Calculated properties

| formula | space group | theory | result | measured |
|---|---|---|---|---|
| cubic Laves phase PuNi2 | Fd-3m | PBE | mass density 13.24 g/cc; formation energy ΔE_cp relative to the most competing phases -72 meV per atom; cohesive energy per atom 4.57 eV/atom; total DOS at the Fermi energy 2.48 per eV per atom | density = 13.1 g/cm³ (Cu2Mg type, X-ray) |
| K3Ag3As2 | R-3m | r2SCAN+rVV10 | mass density 4.56 g/cc; formation energy ΔE_cp relative to the most competing phases -31 meV per atom; cohesive energy per atom 2.72 eV/atom | - |
| PSBr3 | Pnma | r2SCAN+D4 | mass density 2.98 g/cc; formation energy ΔE_cp relative to the most competing phases -34 meV per atom | PSBr3 (cubic, Pa-3): density = 2.85 g/cm³ (290 K, printed as specific gravity) |
| SmTaO4 | P2/c | r2SCAN | mass density 8.50 g/cc; formation energy ΔE_cp relative to the most competing phases -67 meV per atom | SmTaO4 (C2/c): density = 8.55 g/cm³ (X-ray diffraction) |
| SrO | Imm2 | r2SCAN | mass density 4.53 g/cc; cohesive energy per atom 5.08 eV/atom; total DOS at the Fermi energy 0.121 per eV per atom | SrO (Fm-3m): cohesive energy = 5.19 eV per atom; SrO (cubic, Fm-3m): density = 5.1 g/cm³ (298 K) |
| ordered Nb0.5Ta0.5Mo | Cmmm | PBEsol | mass density 11.85 g/cc; mean distance to the closest neighbouring atom 2.741 Å; lattice parameter along the a axis 3.195 Å; b 4.584 Å; lattice parameter c 8.914 Å; mean distance between the tantalum site and the 8 closest atoms 2.767 Å | - |
| Rb2Cu2ZrS4 | C2/m | r2SCAN | mass density 4.35 g/cc; formation energy ΔE_cp relative to the most competing phases 4 meV per atom; cohesive energy per atom 4.26 eV/atom | - |
| Ti5Si3 | P63/mcm | r2SCAN | mass density 4.38 g/cc; formation energy ΔE_cp relative to the most competing phases -37 meV per atom; cohesive energy per atom 5.48 eV/atom; total DOS at the Fermi energy 0.49 per eV per atom | density = 4.32 g/cm³ (hexagonal, X-ray density) |
| LiInSiTe4 | I-4 | r2SCAN+rVV10 | mass density 4.92 g/cc; formation energy ΔE_cp relative to the most competing phases 9 meV per atom; cohesive energy per atom 3.19 eV/atom | - |
| Mn2CrO6 | P1 | r2SCAN+U | mass density 4.86 g/cc; formation energy ΔE_cp relative to the most competing phases 26 meV per atom | - |
| In2SiCl6 | Fm-3m | r2SCAN+rVV10 | mass density 3.57 g/cc; formation energy ΔE_cp relative to the most competing phases 87 meV per atom; cohesive energy per atom 3.21 eV/atom | - |
| C15 ScAl2 | - | PBEsol | mass density 3.077 g/cc; mean distance to the closest neighbouring atom 2.816 Å; lattice parameter along the a axis 7.530 Å; mean distance between the aluminum site and the 6 closest atoms 2.662 Å | density = 3.017 g/cm³ (X-ray density), a = 7.579 Å (MgCu2 type) |
| K2InAlS4 | I-4 | r2SCAN+rVV10 | mass density 2.76 g/cc; formation energy ΔE_cp relative to the most competing phases 45 meV per atom; cohesive energy per atom 3.87 eV/atom | - |
| Cs2Ni3S4 | Fmmm | r2SCAN | mass density 4.29 g/cc; formation energy ΔE_cp relative to the most competing phases -105 meV per atom; cohesive energy per atom 3.91 eV/atom | - |
| MnNi2Zn2 | R-3m | r2SCAN | mass density 8.25 g/cc; formation energy ΔE_cp relative to the most competing phases 28 meV per atom; cohesive energy per atom 3.32 eV/atom; total DOS at the Fermi energy 0.38 per eV per atom | - |
| Cu3Mg2O6 | P1 | r2SCAN | mass density 4.71 g/cc; formation energy ΔE_cp relative to the most competing phases 43 meV per atom; cohesive energy per atom 4.39 eV/atom | - |
| RuReO4 | Pc | PBEsol | mass density 9.25 g/cc; total DOS at the Fermi energy 0.45 per eV per atom | - |
| NaTlTeO3 | P31 | r2SCAN+rVV10 | mass density 6.34 g/cc; formation energy ΔE_cp relative to the most competing phases 73 meV per atom; cohesive energy per atom 3.69 eV/atom | - |
| MnPtO4 | Fdd2 | r2SCAN+U | mass density 8.68 g/cc; formation energy ΔE_cp relative to the most competing phases 14 meV per atom | - |
| NaCoO2 | Pna21 | r2SCAN+U | mass density 3.76 g/cc; formation energy ΔE_cp relative to the most competing phases 128 meV per atom | - |
| Rh3Te2 | Cmcm | r2SCAN | mass density 10.39 g/cc; formation energy ΔE_cp relative to the most competing phases 36 meV per atom; cohesive energy per atom 4.45 eV/atom; total DOS at the Fermi energy 0.62 per eV per atom | - |
| Al2O2BrCl | Pm | r2SCAN+rVV10 | mass density 3.35 g/cc; formation energy ΔE_cp relative to the most competing phases 252 meV per atom; cohesive energy per atom 4.97 eV/atom | - |
| AgCuI2 | P4/nmm | optB86b-vdW | mass density 6.20 g/cc; formation energy ΔE_cp relative to the most competing phases 16 meV per atom | - |
| SrB2C2 | P4/mbm | r2SCAN | mass density 3.72 g/cc; formation energy ΔE_cp relative to the most competing phases 12 meV per atom; cohesive energy per atom 6.25 eV/atom; total DOS at the Fermi energy 0.077 per eV per atom | - |